Computed values

| compound | symmetry | functional | result | experiment |
|---|---|---|---|---|
| Bi3Sb2 | Cm | r²SCAN+rVV10 | cohesive energy 2.65 eV atom⁻¹; density of states at the Fermi level 0.03 per eV per atom; γ_bare 0.35 mJ/(mol K²); volumetric mass density 8.58 g/cm3; SOC-corrected formation energy 0.019 eV atom⁻¹ | - |
| Tl2Ra2Ca2Cu3O10 | Imm2, orthorhombic | DFT-r2SCAN | cohesive energy 4.42 eV atom⁻¹; density of states at the Fermi level 0.10 per eV per atom; γ_bare 4.6 mJ/(mol K²); volumetric mass density 7.74 g/cm3; SOC-corrected formation energy -1.715 eV atom⁻¹ | - |
| YbTe | Fm-3m, cubic | r²SCAN+rVV10 | cohesive energy 4.21 eV atom⁻¹; density of states at the Fermi level 0.44 per eV per atom; γ_bare 2.06 mJ/(mol K²); volumetric mass density 8.27 g/cm3; SOC-corrected formation energy -1.801 eV atom⁻¹ | - |
| NpIn7 | Fm-3m, cubic | DFT-r2SCAN | cohesive energy 2.81 eV atom⁻¹; density of states at the Fermi level 0.53 per eV per atom; γ_bare 10.00 mJ/(mol K²); volumetric mass density 8.32 g/cm3; SOC-corrected formation energy -0.153 eV atom⁻¹ | - |
| Ti2Mo3Si4 | Pnma, orthorhombic | DFT-r2SCAN | cohesive energy 5.60 eV atom⁻¹; density of states at the Fermi level 0.59 per eV per atom; γ_bare 12.42 mJ/(mol K²); volumetric mass density 6.26 g/cm3 | - |
| AgIn8Ga2 | Immm, orthorhombic | DFT-r2SCAN | cohesive energy 2.46 eV atom⁻¹; density of states at the Fermi level 0.42 per eV per atom; γ_bare 10.8 mJ/(mol K²); volumetric mass density 7.26 g/cm3 | - |
| AuNp2I8 | P-1, triclinic | r²SCAN+rVV10 | cohesive energy 3.29 eV atom⁻¹; density of states at the Fermi level 0.16 per eV per atom; γ_bare 4.2 mJ/(mol K²); volumetric mass density 6.11 g/cm3; SOC-corrected formation energy -0.954 eV atom⁻¹ | - |
| Co5Ir | Pmmn, orthorhombic | DFT-r2SCAN | cohesive energy 5.11 eV atom⁻¹; density of states at the Fermi level 0.68 per eV per atom; γ_bare 9.66 mJ/(mol K²); volumetric mass density 11.59 g/cm3; SOC-corrected formation energy 0.015 eV atom⁻¹ | - |
| NiPo | P63/mmc, hexagonal | DFT-r2SCAN | cohesive energy 3.37 eV atom⁻¹; density of states at the Fermi level 0.60 per eV per atom; γ_bare 2.84 mJ/(mol K²); volumetric mass density 11.01 g/cm3; SOC-corrected formation energy 0.138 eV atom⁻¹ | - |
| La3Si | Pnma, orthorhombic | DFT-r2SCAN | cohesive energy 4.57 eV atom⁻¹; density of states at the Fermi level 0.76 per eV per atom; γ_bare 7.16 mJ/(mol K²); volumetric mass density 5.67 g/cm3 | - |
| Tl3PaPu2Se6 | C2/m | r²SCAN+rVV10 | cohesive energy 4.46 eV atom⁻¹; density of states at the Fermi level 0.69 per eV per atom; γ_bare 19.6 mJ/(mol K²); volumetric mass density 8.33 g/cm3; SOC-corrected formation energy -1.270 eV atom⁻¹ | - |
| NpPo | R-3m | r²SCAN+rVV10 | cohesive energy 4.53 eV atom⁻¹; density of states at the Fermi level 0.92 per eV per atom; γ_bare 4.34 mJ/(mol K²); volumetric mass density 11.07 g/cm3; SOC-corrected formation energy -0.636 eV atom⁻¹ | - |
| Ti3P-type La3Ge | P42/n | DFT-r2SCAN | cohesive energy 4.49 eV atom⁻¹; density of states at the Fermi level 0.76 per eV per atom; γ_bare 7.16 mJ/(mol K²); volumetric mass density 6.28 g/cm3 | - |
| Co8Ir | I4/mmm, tetragonal | DFT-r2SCAN | cohesive energy 4.98 eV atom⁻¹; density of states at the Fermi level 0.71 per eV per atom; γ_bare 15.12 mJ/(mol K²); volumetric mass density 10.77 g/cm3; SOC-corrected formation energy 0.013 eV atom⁻¹ | - |
| In5Sn2 | C2/m, monoclinic | DFT-r2SCAN | cohesive energy 2.58 eV atom⁻¹; density of states at the Fermi level 0.40 per eV per atom; γ_bare 6.65 mJ/(mol K²); volumetric mass density 7.15 g/cm3; SOC-corrected formation energy 0.064 eV atom⁻¹ | - |
| YRh2Sn | P63/mmc, hexagonal | DFT-r2SCAN | cohesive energy 5.35 eV atom⁻¹; density of states at the Fermi level 0.62 per eV per atom; γ_bare 5.88 mJ/(mol K²); volumetric mass density 8.87 g/cm3; SOC-corrected formation energy -0.779 eV atom⁻¹ | - |
| α-Ce2S3 | - | DFT-r2SCAN | cohesive energy 5.78 eV atom⁻¹; density of states at the Fermi level 0.19 per eV per atom; γ_bare 2.25 mJ/(mol K²); volumetric mass density 5.14 g/cm3 | density 5.18 g/cm³ (α); Ce2S3 (phase not stated): cohesive energy 695.88 kcal/mol |
| ordered Hf0.5Ti0.5Mn2 | R3m, rhombohedral | DFT-r2SCAN | cohesive energy 4.12 eV atom⁻¹; density of states at the Fermi level 0.63 per eV per atom; γ_bare 4.44 mJ/(mol K²); volumetric mass density 8.29 g/cm3; SOC-corrected formation energy -0.130 eV atom⁻¹ | - |
| Cr3RhIr2 | Imma | DFT-r2SCAN | cohesive energy 5.23 eV atom⁻¹; density of states at the Fermi level 1.13 per eV per atom; γ_bare 16.02 mJ/(mol K²); volumetric mass density 13.08 g/cm3; SOC-corrected formation energy -0.209 eV atom⁻¹ | - |
| Sb2Po2S | R-3m, rhombohedral | r²SCAN+rVV10 | cohesive energy 2.83 eV atom⁻¹; density of states at the Fermi level 0.001 per eV per atom; γ_bare 0.015 mJ/(mol K²); volumetric mass density 7.41 g/cm3; SOC-corrected formation energy -0.077 eV atom⁻¹ | - |
| MgIn4 | P4/mmm | DFT-r2SCAN | cohesive energy 2.31 eV atom⁻¹; density of states at the Fermi level 0.38 per eV per atom; γ_bare 4.50 mJ/(mol K²); volumetric mass density 6.50 g/cm3 | - |
| CaIn5Al | P4/mmm | DFT-r2SCAN | cohesive energy 2.72 eV atom⁻¹; density of states at the Fermi level 0.36 per eV per atom; γ_bare 5.88 mJ/(mol K²); volumetric mass density 5.94 g/cm3 | - |
| Li3PaNp2Te6 | C2/m | r²SCAN+rVV10 | cohesive energy 4.24 eV atom⁻¹; density of states at the Fermi level 0.46 per eV per atom; γ_bare 13.0 mJ/(mol K²); volumetric mass density 7.00 g/cm3; SOC-corrected formation energy -1.129 eV atom⁻¹ | - |
| Hf2CrSi2 | C2/m, monoclinic | DFT-r2SCAN | cohesive energy 5.77 eV atom⁻¹; density of states at the Fermi level 0.40 per eV per atom; γ_bare 4.75 mJ/(mol K²); volumetric mass density 9.40 g/cm3; SOC-corrected formation energy -0.659 eV atom⁻¹ | - |
| Ce4GePo3 | I4/mmm, tetragonal | r²SCAN+rVV10 | cohesive energy 4.85 eV atom⁻¹; density of states at the Fermi level 0.71 per eV per atom; γ_bare 13.44 mJ/(mol K²); volumetric mass density 7.71 g/cm3; SOC-corrected formation energy -1.150 eV atom⁻¹ | - |
| Ti3Mn8Al | P3m1, trigonal | DFT-r2SCAN | cohesive energy 3.75 eV atom⁻¹; density of states at the Fermi level 0.59 per eV per atom; γ_bare 16.7 mJ/(mol K²); volumetric mass density 6.04 g/cm3 | - |
| Ti6Mn5Au | Immm, orthorhombic | DFT-r2SCAN | cohesive energy 4.15 eV atom⁻¹; density of states at the Fermi level 0.90 per eV per atom; γ_bare 25.4 mJ/(mol K²); volumetric mass density 6.99 g/cm3; SOC-corrected formation energy -0.190 eV atom⁻¹ | - |
| Mg3In12Bi | P4/mmm, tetragonal | DFT-r2SCAN | cohesive energy 2.30 eV atom⁻¹; density of states at the Fermi level 0.41 per eV per atom; γ_bare 15.4 mJ/(mol K²); volumetric mass density 6.82 g/cm3; SOC-corrected formation energy -0.037 eV atom⁻¹ | - |
| V3Mn4Al | Pmmm | DFT-r2SCAN | cohesive energy 4.10 eV atom⁻¹; density of states at the Fermi level 0.35 per eV per atom; γ_bare 6.64 mJ/(mol K²); volumetric mass density 6.12 g/cm3 | - |
| Ra3CoN3 | P63/m | DFT-r2SCAN | cohesive energy 3.80 eV atom⁻¹; density of states at the Fermi level 0.59 per eV per atom; γ_bare 9.66 mJ/(mol K²); volumetric mass density 7.40 g/cm3; SOC-corrected formation energy -0.454 eV atom⁻¹ | - |
| V2AlN | P63/mmc, hexagonal | DFT-r2SCAN | cohesive energy 5.33 eV atom⁻¹; density of states at the Fermi level 0.50 per eV per atom; γ_bare 4.72 mJ/(mol K²); volumetric mass density 5.08 g/cm3 | - |
| SnBi2Po4 | R-3m, rhombohedral | r²SCAN+rVV10 | cohesive energy 2.78 eV atom⁻¹; density of states at the Fermi level 0.003 per eV per atom; γ_bare 0.056 mJ/(mol K²); volumetric mass density 9.10 g/cm3; SOC-corrected formation energy -0.078 eV atom⁻¹ | - |